We ran HSE on InGa3Al4Sb8 (C2) and found that its unit cell volume is 955.7 Å³, its number of formula units Z is 2 and its volume per atom is 29.87 Å³.

When InTl₃CdAs₄Se (R3m) is calculated with MACE-MPA-0+D3(BJ) (machine-learned potential), the cell volume V (hexagonal axes, 30 atoms) is 889.4 Å³.

We ran GGA-PBE on Be5O2N2 (P-4m2) and found that its unit cell volume (Z = 1) is 62.73 Å³.

When calcium strontium zirconium oxide (CaSrZr₂O₆) (Amm2) is calculated with SevenNet-0+D3(BJ) (machine-learned potential), the volume of the conventional unit cell is 290.6 Å³, the number of formula units Z is 2 and the volume per atom is 14.53 Å³.